Computed values

formula & method & remark & thermal conductivity (Allen-Feldman, 300 K) [W/(m K)] & thermal diffusivity at 300 K [mm²/s] \\
\hline
amorphous In54Sn46 oxide & r2SCAN+rVV10 & a learned potential made the glass; this method failed its lab check; its conductivities tend to be low & 0.802 & 0.326 \\
amorphous Si89Zr11 oxynitride with 76% N & r2SCAN+rVV10 & a learned potential made the glass; this method failed its lab check; its conductivities tend to be low & 1.15 & 0.555 \\
amorphous GeSbTeS (atomic ratio Ge:Sb:Te:S = 5:27:56:12) & r2SCAN+rVV10 & a learned potential made the glass; this method failed its lab check; its conductivities tend to be low & 0.150 & 0.127 \\
amorphous La₁₁Zr₁₀.₆Al₈.₈Hf₆.₂O₆₃.₄ & r2SCAN+rVV10 & a learned potential made the glass; this method failed its lab check; its conductivities tend to be low & 0.818 & 0.351 \\